Within r2SCAN+rVV10, a Ge₂Te₃(0001) slab [P-31m, trigonal] (terminated by 3 Te, with Ge beneath) is found to have a cleavage energy of 22.0 meV/Å² and a tensile surface stress averaged over directions of 0.1 N/m.